Crystal & Symmetry & Case & Theory & Remark & Result & experimental value \\
\hline
Y4Au3Cd & P4/mmm & - & PET-MAD-S 1.6 (machine-learned potential) & - & polycrystalline shear modulus in the Voigt-Reuss-Hill approximation 28.50 GPa; modulus of elasticity (Hill average) 76.14 GPa; elastic stiffness constant C$_{11}$ 114.3 GPa; elastic stiffness constant C$_{12}$ 58.46 GPa; elastic stiffness constant C$_{13}$ 60.60 GPa; elastic stiffness constant C$_{33}$ 106.9 GPa & - \\
(010)-oriented dimolybdenum nitride surface & Cmcm & - & r²SCAN & - & work function 4.68 eV & Mo2N (phase not stated): work function 5.33 eV \\
Ag$_3$HgRu$_4$O$_{12}$ & R3m & - & r²SCAN & - & average volume per atom 13.0 Å³ per atom & - \\
gallium vanadate & I$\bar{4}$ & - & r²SCAN & - & electron Fröhlich parameter α$_e$ 3.86; stabilisation energy of the electron polaron 283 meV; electron polaron effective mass 5.2 mₑ; Fröhlich polaron coupling constant for holes 7.60; average ħω_LO 69 meV & - \\
monoclinic hafnium oxide & - & Y$_{Hf}$–Sr$_{Hf}$ center & r²SCAN & - & metastable triple acceptor level (2-/3-) above E$_v$ 0.51 eV & - \\
NaTl3Br4 & Cmmm & +3% uniaxial strain along [010], other dimensions held & HSE & - & calculated direct gap E$_g$,dir 2.875 eV & - \\
(100)-oriented potassium tetrafluoroberyllate surface & Pnma & top layer KF, then K, from the bulk band edges & HSE & - & surface ionisation energy 8.98 eV & - \\
FeNi$_9$Al$_2$ & P4/mmm & - & r²SCAN & - & Re ε$_r$ at 633 nm wavelength -12; imaginary part of the dielectric function at 633 nm 30 & - \\
NiTaO$_4$ & I4$_1$md & T = 600 K & r²SCAN+U & - & upper cut-off frequency enclosing 50% of the integrated spectral thermal conductivity κ(ω) for 100 nm grains 79 cm⁻¹; upper cut-off frequency enclosing 90% of the integrated spectral thermal conductivity κ(ω) for 100 nm grains 298 cm⁻¹ & - \\
NbSi$_2$(0001)/WS$_2$(0001) interface & - & - & r²SCAN+rVV10 & - & shortest interatomic distance across the interface 2.70 Å; interface dipole barrier -0.311 eV & - \\
HfW$_2$Fe$_9$ & R$\bar{3}$m & - & r²SCAN & - & Hf atomic magnetic moment μ(Hf) -0.38 μ_B; W atomic magnetic moment μ(W) -0.13 μ_B & - \\
Y$_3$Cu$_{11}$Si$_4$ & P6$_3$/mmc & - & r²SCAN & - & shear modulus μ 58.8 GPa; modulus of elasticity 153 GPa; transverse contraction ratio 0.30; density 6.89 g/cm3; modulus of hydrostatic compression 127 GPa; universal anisotropy index A^U 0.08 & - \\
La2FeSnO6 & No. 148 & 119Sn Mössbauer resonance & r²SCAN & - & Sn isomer shift δ (vs. CaSnO$_3$ or SnO$_2$) 0.17 mm/s; Sn quadrupole splitting -0.16 mm/s; V$_{zz}$ at the Sn nucleus 1.96 ×10²¹ V/m²; Sn quadrupolar asymmetry parameter η$_Q$ 0.02 & - \\
zinc-blende indium phosphide & - & Ag$_{i}$ diffusion, q=+1 & RPA+ on HSE06's orbitals & - & activation energy for 3D migration 0.44 eV & - \\
Y$_2$Mo$_4$O$_{15}$ & P2$_1$/c & Ga$_{Y}$ & r²SCAN, against HSE06's band edges & - & E$_C$ − E$_D$ 3.62 eV; depth of the deepest CTL from the closest band edge 1.18 eV & - \\
(010)-oriented CaLaBiFeO$_6$ surface & Pc & top layer O, then O and CaO & r²SCAN & - & surface formation energy 0.54 J/m² & - \\
β-krypton difluoride & P4$_2$/mnm & at 2 GPa & GLLB-SC & - & harmonic average of the effective mass of holes over crystal directions 1.632 mₑ & - \\
TlAcTe$_2$ & R$\bar{3}$m & - & r²SCAN+rVV10 & - & mean Bader effective charge Q$_B$ of Tl 0.49 e; mean Bader effective charge Q$_B$ of Ac 1.90 e; mean Bader effective charge Q$_B$ of Te -1.19 e & - \\
Sr2Pt4In3Bi & P-4m2 & - & r²SCAN & - & density 10.4 g/cm3 & - \\
La$_2$Zn$_2$Ga & C2/m & - & r²SCAN & - & orbital-resolved DOS at E$_F$ for La 5d (eV⁻¹ per La atom) 1.06; orbital-resolved DOS at E$_F$ for La 4f (eV⁻¹ per La atom) 0.11; orbital-resolved DOS at E$_F$ for Zn 3d (eV⁻¹ per Zn atom) 0.012; orbital-resolved DOS at E$_F$ for Ga 4s (eV⁻¹ per Ga atom) 0.022; orbital-resolved DOS at E$_F$ for Ga 4p (eV⁻¹ per Ga atom) 0.45 & - \\
Li$_3$NdBi$_2$ & P$\bar{3}$m1 & - & r²SCAN & - & E$_{form}$ -0.84 eV/atom & - \\
Na$_2$NiSnF$_8$ & Cmmm & - & HSE & - & maximum absolute local magnetic moment on Ni (atomic-sphere integration) 1.72 μ_B & - \\
CuNbF$_6$ & Fm$\bar{3}$m & - & DFT-LDA & - & electron band mass 2.99 mₑ & - \\
Ca$_2$InAlF$_8$ & P2/m & - & r²SCAN & - & effective mass of holes at 3° to the ab-plane normal 1.4 mₑ; hole effective mass along [010] 1.8 mₑ; hole effective mass at 3° from the a axis 12 mₑ & - \\
Ni$_5$PtAl$_6$ & Cmmm & - & r²SCAN & - & reflectance (λ = 450 nm) 47 %; reflectance (λ = 550 nm) 38 %; reflectance (λ = 633 nm) 34 %; reflectance (λ = 650 nm) 35 % & - \\
Zr$_5$Al$_2$C$_2$N & R$\bar{3}$m & - & r²SCAN+rVV10 & - & N(E) within ~0.2 eV of E$_F$ 0.322 states/eV per atom & - \\
Ti6Ga2O & P-3m1 & (10-11) surface & r²SCAN & - & surface formation energy 1.98 J/m² & - \\
LaInGeS$_4$ & P2$_1$ & - & r²SCAN+rVV10 & - & 4s orbital population per Ge atom (occupied states) 1.2; Ge 4s-band center vs. VBM (occupied states) -10.37 eV; 4p orbital population per Ge atom (occupied states) 2.2; 3p orbital population per S atom (occupied states) 4.6; S 3p-band center vs. VBM (occupied states) -2.65 eV & - \\
Mg$_2$Cu$_3$Sb & R$\bar{3}$m & - & HSE & - & calculated bandgap 0.00 eV & - \\
amorphous Sc0.6La0.4O1.5 on GaN & - & - & r²SCAN with hybrid band edges & a learned potential made the glass & ΔE$_v$ (barrier for holes from the semiconductor into the insulator) 0.742 eV & - \\
Hf2TaAu & P4/mmm & - & r²SCAN & - & V$_{zz}$ at the Hf nucleus 4.10 ×10²¹ V/m²; Hf quadrupolar asymmetry parameter η$_Q$ 0.00; Hf NQCC (absolute value) 334 MHz; frequency of the uppermost Hf NQR line 71.6 MHz; V$_{zz}$ at the Ta nucleus 28.4 ×10²¹ V/m²; Ta quadrupolar asymmetry parameter η$_Q$ 0.00 & - \\
C$_{10}$H$_{24}$CdCl$_2$N$_4$S$_2$ & P$\bar{1}$ & - & r²SCAN+rVV10 & - & energy above the ground-state hull 109 meV/atom; E$_{coh}$ 4.06 eV/atom; density 1.69 g/cm3 & - \\